Simulation summary

Calculations on orthorhombic ZrSi2 (space group Fddd) with PBE yield a unit cell volume of 399.7 Å³ and a number of formula units Z of 8.
With PET-OMAD-S (machine-learned potential), we obtain for tetragonal HfZrCu2 (space group P4mm) a unit cell volume of 66.38 Å³, a number of formula units Z of 1 and a volume per atom of 16.60 Å³.
Calculations on cubic Ni3Si (space group Fm-3m) with r²SCAN yield a unit cell volume (16 atoms) of 167.6 Å³.
Calculations on monoclinic W2NiIr3Co2 (space group Pm) with MACE-MPA-0 (machine-learned potential) yield a unit cell volume (Z = 1) of 107.0 Å³.
With r²SCAN+rVV10, we obtain for tetragonal Ba2CoAuN (space group P4/mmm) a unit cell volume of 114.8 Å³ and a number of formula units Z of 1.
Calculations on Ba5IrAg (space group C2/c) with r²SCAN yield a unit cell volume of 1431 Å³, a number of atoms in the cell of 28 and a volume per atom of 51.11 Å³.
Calculations on orthorhombic Sc2Ta3Ge4 (space group Pnma) with r²SCAN yield a unit cell volume of 627.5 Å³ and a number of formula units Z of 4.
Calculations on monoclinic Na3Pr(BO3)2 (space group P21/c) with r²SCAN yield a unit cell volume of 596.2 Å³ and a number of atoms in the cell of 48.
With PET-OMat-S (machine-learned potential), we obtain for Mg14ZnGa (space group Amm2) a unit cell volume (32 atoms) of 694.5 Å³.
With HSE06, we obtain for triclinic Ba2LaRuO6 (space group P-1) (remark: not the ground state) a unit cell volume (Z = 1) of 155.2 Å³.
With r²SCAN, we obtain for rhombohedral ZnPbF6 (space group R-3) a unit cell volume (hexagonal axes) of 331.7 Å³ and a number of atoms in the cell of 24.
Calculations on orthorhombic Sn3SiO8 (space group Immm) with MACE-MPA-0 (machine-learned potential) yield a unit cell volume (24 atoms) of 273.1 Å³ and a volume per atom of 11.38 Å³.
Calculations on Co3PdAl4 (space group P4/mmm) with r²SCAN yield a unit cell volume (Z = 1) of 97.28 Å³.
With PET-MAD-S 1.6 (machine-learned potential), we obtain for monoclinic PtCu3Zn (space group C2/m) a unit cell volume (20 atoms) of 254.8 Å³.
Calculations on triclinic BaBiCuF7 (space group P1) with r²SCAN yield a unit cell volume of 290.2 Å³ and a number of atoms in the cell of 20.
Calculations on wurtzite BeO with PBEsol, at 300 K with vibrations, on the crystal relaxed again in that yield a unit cell volume of 27.92 Å³ and a number of formula units Z of 2.